First-principles data

TiCr3Ga2C2 (space group P3m1) by r2SCAN => density of electronic states at εF 0.33 per eV per atom
KC2O2N5 (space group P-1, triclinic) by r2SCAN => hole effective mass mh* at 4° from [100] 9.5 m_e
α-LiUO2(AsO4) (space group P-1, triclinic) by r2SCAN => formation energy relative to the convex hull 0.0 meV/atom, cohesive energy Ec 5.41 eV/atom, density 5.48 g/cm³, formation enthalpy with spin-orbit coupling -2.423 eV/atom
Ba4B2ON4 (space group Cmce, orthorhombic), F incorporated on the O sublattice by r2SCAN with HSE06 band edges (remark: further charges may be stable) => number of unpaired electrons in the +1 charge state 0.00, number of unpaired electrons in the 0 charge state 1